Computed values

Q: What does r2SCANh give for GaTi₂SbO₈ (P2₁/c)?
A: The unit-cell volume (Z = 2) is 253.9 Å³ and the volume per atom is 10.58 Å³.

Q: What does DFT (PBEsol) give for La₄Au₉Ga₂₄ (C2/m)?
A: The unit-cell volume (74 atoms) is 1393 Å³.

Q: What does r2SCAN+rVV10 give for TlVF₃ (P6₃/mmc)?
A: The unit-cell volume (20 atoms) is 299.0 Å³.

Task: estimate the DFT (r2SCAN) result for Zr3BSe2 (Fddd).
Answer: unit-cell volume (Z = 16) 1799 Å³

Q: What does DFT (LDA) give for NbTiN₂ (R3m)?
A: The unit-cell volume (hexagonal axes) is 147.1 Å³ and the number of atoms in the cell is 12.

Q: What does OFR2 give for L12 CrPd₃ (Pm3̄m)?
A: The unit-cell volume is 57.46 Å³ and the number of atoms in the cell is 4.

Task: estimate the DFT (r2SCAN) result for Hf3V2In (Cmmm).
Answer: unit-cell volume (12 atoms) 236.0 Å³

Q: What does DFT (r2SCAN) give for FrDy₂AlO₅ (P2₁2₁2₁)?
A: The unit-cell volume (Z = 4) is 532.1 Å³.